Calculated properties

1. Ca₂ZrTiN₄ (P4mm): DFT (PBEsol) cell volume V 115.6 Å³, number of formula units Z 1
2. VMoIrRh (Pmmm): r2SCAN+SOC cell volume V 56.33 Å³, number of atoms in the cell 4, volume per atom 14.08 Å³
3. NaPtTl₂F₆ (I4/mmm): SOGGA cell volume V (Z = 2) 315.6 Å³, volume per atom 15.78 Å³
4. GdCu₂In (Fm3̄m): HSE12s cell volume V 302.6 Å³, number of atoms in the cell 16